Simulation summary

Crystal & Symmetry & Method & Result \\
\hline
ZrTa2TiB4 & Pmm2 & PBEsol & unit cell volume (8 atoms) 91.42 Å³ \\
Cu₂HgSnTeSe₃ & Cm, No. 8 & r2SCAN & unit cell volume 416.5 Å³; number of formula units Z 2; volume per atom 26.03 Å³ \\
PbSe₂ & I4/mcm, No. 140 & LC-ωPBE & unit cell volume (12 atoms) 315.7 Å³; volume per atom 26.31 Å³ \\
Sr₂Ca₆Ir & Fm3̄m, No. 225 & r2SCAN & unit cell volume (36 atoms) 1496 Å³; volume per atom 41.55 Å³ \\